DFT results

1. NbO(PO4) in P4/n, at 600 K: DFT (r2SCAN) frequency below which phonons contribute 50% of κL in 100 nm grains 124 1/cm, frequency below which phonons contribute 90% of κL in 100 nm grains 823 1/cm